## KCaUBr₆ (potassium calcium uranium bromide) (P3̄1c, #163)
r²SCAN+U results
saturation magnetic polarisation Js: 0.10 T

## I4/mmm In(101)/Pm3̄m SrHg(111)
r²SCAN+rVV10 results
work of separation (WoS): 1.20 J/m²
shortest nearest-neighbour distance across the interface: 3.03 Å
Φ(film) − Φ(substrate): 0.924 eV

## GeRuTe (P2₁/c, #14), absolute temperature 300 K
r2SCAN results
lattice thermal conductivity: 14 W/mK
κL (isotopically pure): 15 W/mK
lattice thermal conductivity including grain-boundary scattering (100 nm grains): 7.9 W/mK
lattice heat diffusivity: 6.7 mm²/s
isochoric heat capacity Cv: 2.01 MJ/(m³ K)
anharmonic linewidth/frequency (heat-capacity-weighted, %): 0.39

## bilayer with In2Se3-tet on top of ZrNI
HSE06 with r²SCAN's spin-orbit shift results
theoretical Eg(bottom layer): 1.17 eV
theoretical Eg(top layer): 1.50 eV

## Mg₂Hg₂Se₃Te (P3m1, #156), +2% biaxial (0001) strain at constant perpendicular cell length
r²SCAN+D4 results
total energy per atom referenced to zero strain: 7.454 meV per atom
mean biaxial stress (tension positive): 1.980 GPa

## NaMg₄ intermetallic (I4/mmm, #139)
r2SCAN results
average volume per atom: 26.2 Å³ per atom

## Pna2₁ BiInO₃(010)/Fm3̄m HfO₂(110)
r²SCAN+rVV10 results
work of separation (WoS): 2.25 J/m²
shortest nearest-neighbour distance across the interface: 2.03 Å
interface dipole (ID): 0.54 eV

## Ra₅Nb₄O₁₅ (radium niobium oxide) (P3̄m1, #164), (0001)-oriented surface
r2SCAN results
γ_surf: 0.55 J/m²